Computed values

Calculations on the Ag-Sn compound AgSn3 (R-3m) with r2SCAN meta-GGA yield a cell volume V (hexagonal axes, Z = 3) of 310.0 Å³.
With DFT (PBE), we obtain for fcc elemental lithium a cell volume (4 atoms) of 78.99 Å³.
Calculations on Sn2GeS3 (Cm) with r2SCAN meta-GGA (remark: doubtful: it relaxed to a cell whose proportions differ from the given one's by over 8%) yield a unit cell volume of 291.0 Å³, a number of formula units Z of 2 and a volume per atom of 24.25 Å³.
With DFT (PBEsol), we obtain for the W-Pb compound WPb2 (P6222) a cell volume V of 199.0 Å³ and a number of formula units Z of 3.
With PET-OMat-S (machine-learned potential), we obtain for the Mg-La-Co compound MgLa2Co2 (C2/m) a unit cell volume of 221.5 Å³ and a number of atoms in the cell of 10.
With DFT (PBEsol), we obtain for Au2PbP2 (Cmcm) a unit-cell volume (20 atoms) of 412.7 Å³.
Calculations on Ca2Ni3O8 (C2/m) with r2SCAN+U yield a unit-cell volume (26 atoms) of 287.0 Å³.
Calculations on Al2SiTe (Pna21) with r2SCAN meta-GGA yield a cell volume V (Z = 4) of 422.4 Å³.
Calculations on Na2BiSbSe4 (Imma) with r2SCAN+rVV10 yield a cell volume (Z = 4) of 825.0 Å³ and a volume per atom of 25.78 Å³.
With r2SCAN meta-GGA, we obtain for the Ni-Ir compound Ni3Ir4 (I4/mmm) a unit cell volume of 178.4 Å³ and a number of atoms in the cell of 14.
Calculations on ordered Mg0.5Zn0.5O (P3m1) with PET-OMat-S (machine-learned potential) yield a unit-cell volume of 49.22 Å³, a number of atoms in the cell of 4 and a volume per atom of 12.30 Å³.
Calculations on Eu2Cd2As3 (C2/m) with r2SCAN+rVV10 yield a volume of the conventional unit cell of 693.0 Å³ and a number of atoms in the cell of 28.
Calculations on the hafnium titanium carbide HfTiC (P4/nmm) with r2SCAN meta-GGA yield a conventional cell volume of 77.49 Å³ and a number of atoms in the cell of 6.
Calculations on the La-Ni-Sn compound La4NiSn2 (P21/m) with r2SCAN meta-GGA yield a unit cell volume of 439.5 Å³, a number of atoms in the cell of 14 and a volume per atom of 31.39 Å³.
With PET-OMAD-S (machine-learned potential), we obtain for Au3Al (I4/mmm) a unit cell volume of 130.8 Å³ and a number of atoms in the cell of 8.
Calculations on Fe (Fm-3m) with MEAM (force field) yield a volume of the conventional unit cell of 47.09 Å³ and a number of atoms in the cell of 4.
With r2SCAN meta-GGA, we obtain for CuGaSeS (Cc) a volume of the unit cell of 322.1 Å³ and a number of atoms in the cell of 16.
With DFT (PBEsol), we obtain for the Mg-Zn compound MgZn13 (Fm-3c) a cell volume (Z = 8) of 1724 Å³.
With r2SCAN meta-GGA, we obtain for In3PAs2 (C222) a unit cell volume of 661.0 Å³ and a number of atoms in the cell of 24.
Calculations on the Hf-Zr-Ti-Rh compound Hf6ZrTiRh4 (I4mm) with optB88-vdW yield a cell volume V of 440.0 Å³ and a number of formula units Z of 2.
With r2SCAN meta-GGA, we obtain for the Mg-Ni-Rh compound MgNiRh2 (P4/mmm) a volume of the unit cell of 53.28 Å³ and a number of formula units Z of 1.
Calculations on cubic perovskite RbMgF3 (Pm-3m) with SevenNet-0 (machine-learned potential) yield a cell volume (5 atoms) of 70.43 Å³.
Calculations on ScRhInAl4 (P4/mmm) with r2SCAN meta-GGA yield a conventional cell volume (Z = 1) of 124.2 Å³ and a volume per atom of 17.75 Å³.
With r2SCAN meta-GGA, we obtain for NiAs-type SnCu (P63/mmc) a volume of the conventional unit cell of 74.35 Å³ and a number of formula units Z of 2.
With PET-OMat-S (machine-learned potential), we obtain for InGaAl2P4 (Cm) a unit cell volume of 708.8 Å³, a number of formula units Z of 4 and a volume per atom of 22.15 Å³.
Calculations on BiIrS3 (Pnma) with r2SCAN+rVV10 yield a conventional cell volume of 400.0 Å³ and a number of formula units Z of 4.
Calculations on novgorodovaite (CaCH2O3Cl) with MACE-MPA-0 (machine-learned potential) yield a volume of the unit cell (Z = 4) of 401.4 Å³.
With HSE06 hybrid DFT, we obtain for InSb3(PO4)6 (Pc) a cell volume (Z = 2) of 874.5 Å³.
With r2SCAN meta-GGA, we obtain for the yttrium gallium phosphide Y2GaP (Cmcm) a unit cell volume (Z = 4) of 377.3 Å³.
With DFT (PBE), we obtain for Cd2Hg3Se2Te3 (Imm2) a cell volume (20 atoms) of 686.7 Å³.
With PET-OMAD-S+D3(BJ) (machine-learned potential), we obtain for tetragonal trizinc diphosphide a unit cell volume (40 atoms) of 690.1 Å³.
Calculations on the indium aluminum phosphide InAl2P3 (P3m1) with r2SCAN meta-GGA yield a unit cell volume of 132.8 Å³, a number of atoms in the cell of 6 and a volume per atom of 22.13 Å³.